{"formula": "Ba2SnTe3", "sg": "#15", "xc": "hybrid DFT (HSE06)", "cell volume [Å³]": 977.6, "number of formula units Z": 4}